Calculated properties

Formula & Space group & Method & Result \\
\hline
cesium bismuth bromide perovskite & - & r²SCAN+D4 & cell volume (Z = 1) 543.2 Å³ \\
BaMgBiH & #129 & PBEsol & cell volume (8 atoms) 202.7 Å³; volume per atom 25.34 Å³ \\
ScNbRu$_4$ & #216 & PBEsol & cell volume 371.3 Å³; number of formula units Z 4 \\
YRu$_3$Si$_2$ & #191 & PET-MAD-S 1.6 (machine-learned potential) & cell volume (Z = 1) 95.14 Å³ \\
iron monosilicide & #221 & PET-MAD-S 1.6 (machine-learned potential) & cell volume 20.14 Å³; number of atoms in the cell 2 \\
PbB$_2$HfO$_6$ & #148 & HSE06 & cell volume (hexagonal axes, 30 atoms) 372.0 Å³ \\
Han purple & #87 & r²SCAN & cell volume 556.4 Å³; number of formula units Z 4 \\
BaZnGa & #12 & r²SCAN & cell volume (12 atoms) 326.0 Å³ \\
GaBr$_2$I & #194 & PBEsol & cell volume (8 atoms) 309.4 Å³ \\
ScLiSe$_2$ & #160 & PBEsol & cell volume (hexagonal axes) 265.1 Å³; number of atoms in the cell 12; volume per atom 22.09 Å³ \\
Ag$_4$InSn$_2$Sb & #139 & GAM & cell volume (16 atoms) 440.1 Å³ \\
HgZn$_2$Se$_3$ & #9 & r²SCAN & cell volume 592.8 Å³; number of atoms in the cell 24 \\